DFT results

[r2SCAN] hexagonal CrRh (P6_3/mmc, no. 194): conventional cell volume = 54.88 Å³, number of formula units Z = 2, volume per atom = 13.72 Å³
[PW91] cubic AlAs: conventional cell volume = 191.0 Å³, number of formula units Z = 4, volume per atom = 23.88 Å³
[PBEsol] triclinic MgMnBr6 (P-1, no. 2) (remark: doubtful: it relaxed to a cell whose proportions differ from the given one's by over 8%): conventional cell volume (Z = 1) = 200.7 Å³
[PET-OMat-S (machine-learned potential)] trigonal B8NAs4Sb3 (P3m1, no. 156): unit cell volume (Z = 1) = 236.4 Å³
[PBEsol] orthorhombic TaAu3 (Pmmn, no. 59): volume of the conventional unit cell (Z = 2) = 135.2 Å³, volume per atom = 16.90 Å³
[PBE] orthorhombic KAuS (Cmcm, no. 63): unit cell volume = 357.8 Å³, number of atoms in the cell = 12
[rVV10] wurtzite AlN (P63mc): unit cell volume (Z = 2) = 42.96 Å³
[PET-MAD-S 1.6 (machine-learned potential)] monoclinic Li5HF4 (C2/m, no. 12): unit cell volume = 159.3 Å³, number of formula units Z = 2
[PET-MAD-S 1.6 (machine-learned potential)] TlSbO4 (Cmmm): cell volume (Z = 2) = 159.3 Å³, volume per atom = 13.28 Å³
[PBEsol] monoclinic SnS2 (P2_1, no. 4): cell volume V = 340.2 Å³, number of atoms in the cell = 12, volume per atom = 28.35 Å³
[r2SCAN] InAsS4 (I-4): volume of the conventional unit cell = 317.2 Å³, number of formula units Z = 2
[GFN1-xTB (tight binding)] Si-I: unit cell volume (8 atoms) = 175.9 Å³
[BEEF-vdW] Sc3AsS2 (C2/m): unit-cell volume (12 atoms) = 226.5 Å³, volume per atom = 18.88 Å³
[PW91] ferroelectric LiNbO3: conventional cell volume (hexagonal axes, Z = 6) = 325.8 Å³, volume per atom = 10.86 Å³
[r2SCAN] monoclinic Mg3MoN4 (C2/m, no. 12): volume of the conventional unit cell (32 atoms) = 383.7 Å³
[AM05] trigonal Mg3Hg3Se4Te2 (P3m1, no. 156): unit-cell volume (Z = 1) = 355.6 Å³
[HSE06] Hg5AuCu2 (I4/mmm): unit cell volume = 304.7 Å³, number of formula units Z = 2
[r2SCAN] rhombohedral Y3Ag3TeS8 (R-3m, no. 166): unit cell volume (hexagonal axes) = 1026 Å³, number of atoms in the cell = 45
[HSE06] Rb3P7 (P41): unit-cell volume (Z = 4) = 1284 Å³
[rev-vdW-DF2] monoclinic Sn2Ge2SeTe3 (Pm, no. 6): volume of the unit cell (8 atoms) = 231.8 Å³
[r2SCAN] tetragonal TaNbPt14 (P4/mmm, no. 123): unit cell volume = 247.5 Å³, number of formula units Z = 1, volume per atom = 15.47 Å³
[CHGNet 0.3.0 (machine-learned potential)] CoPd (R-3m): unit-cell volume (hexagonal axes, 6 atoms) = 80.83 Å³
[PBEsol] monoclinic YScNb2O8 (P2, no. 3): unit cell volume (Z = 1) = 140.7 Å³
[r2SCAN] orthorhombic Nb2VS4 (Pnnm, no. 58): cell volume = 241.8 Å³, number of atoms in the cell = 14
[PBE] ilmenite-type ZnGeO3 (R-3): conventional cell volume (hexagonal axes, Z = 6) = 309.4 Å³, volume per atom = 10.31 Å³
[r²SCAN+rVV10] monoclinic SnSi2Te6 (C2/c, no. 15): unit-cell volume = 1238 Å³, number of atoms in the cell = 36, volume per atom = 34.39 Å³
[PBEsol+D3(BJ)] tetragonal ordered InAs0.2Sb0.8 (I-4, no. 82): volume of the conventional unit cell = 653.0 Å³, number of atoms in the cell = 20, volume per atom = 32.65 Å³
[PBEsol] Ca4Bi2O (I4/mmm): conventional cell volume = 360.5 Å³, number of formula units Z = 2
[r2SCAN] B2 TiPt: volume of the unit cell = 31.60 Å³, number of formula units Z = 1
[r2SCAN] orthorhombic ordered Ba0.25Ca0.75O (Cmmm, no. 65): volume of the unit cell = 250.7 Å³, number of atoms in the cell = 16
[HSE06+D3] triclinic LiSrAl3N4 (P-1, no. 2): unit cell volume (Z = 4) = 396.7 Å³
[rigid-ion Morse (force field)] MgGeO3 (C2/m): cell volume V (Z = 4) = 221.6 Å³